Simulation summary

Within r2SCAN+rVV10, the TaS2 (0001) surface (P63/mmc) (S termination above Ta) is found to have a cleavage energy of 15.2 meV/Å² and a tensile surface stress averaged over directions of -0.2 N/m.
The (001) surface of V2S (P4/nmm) (ending in S over V) was studied in r2SCAN+rVV10, where its cleavage energy equals 36.6 meV/Å² and its tensile surface stress averaged over directions equals 0.1 N/m.
Within r2SCAN+rVV10, the SiAsSe3 (0001) surface (R-3) (3 Se termination above Si) is found to have a cleavage energy of 15.1 meV/Å² and a tensile surface stress averaged over directions of 0.0 N/m.